Ba2Zn2GeSn in P-6m2 | PBEsol | bulk modulus B0 43 GPa
antifluorite Mg2Ge in Fm-3m, on the lattice of Mg2Si | PET-OMat-S (machine-learned potential) | bulk modulus B0 58 GPa [measured: unstrained Mg2Ge (Fm-3m): bulk modulus = 54.6 GPa (Voigt average from measured stiffnesses)]
CuY6Cs5Se12 in P-62m | r2SCAN+rVV10 | bulk modulus B0 32 GPa
RuMgLaSrO6 in Pc | r2SCAN | bulk modulus B0 149 GPa
La4MgPd in F-43m | r2SCAN | bulk modulus B0 40 GPa
BeCd5Se4Te2 in P3m1 | PET-OMat-S+D3(BJ) (machine-learned potential) | bulk modulus B0 47 GPa
Mg2YPd2 in I4/mmm | PBEsol | bulk modulus B0 82 GPa
Pt2ZrMgSr in I-4m2 | MACE-MPA-0 (machine-learned potential) | bulk modulus B0 68 GPa
C4H4CuN3O3 in Pnma | r2SCAN+rVV10 | bulk modulus B0 25 GPa
Sc3Nb2InB8Sb in P3m1 | r2SCAN | bulk modulus B0 141 GPa
Co6ScSi6 in P6/mmm | r2SCAN | bulk modulus B0 212 GPa
AlAgPdPt in P4mm | PET-OMat-S (machine-learned potential) | bulk modulus B0 141 GPa
Cd6Hg2S7Se in P3m1 | SevenNet-0 (machine-learned potential) | bulk modulus B0 48 GPa
Zr3RhPtAuZn3 in P-6 | r2SCAN | bulk modulus B0 149 GPa
Ta3Zr4 in P6/mmm | r2SCAN | bulk modulus B0 129 GPa
V2O3 in P1 | r2SCAN+U | bulk modulus B0 218 GPa [measured: V2O3 (karelianite, R-3c): bulk modulus = 171 GPa (isothermal, pressure derivative assumed 4, high-pressure XRD)]